First-principles data

When MnFeB6 (Cm) is calculated with r²SCAN, the cell volume V is 118.6 Å³ and the number of formula units Z is 2.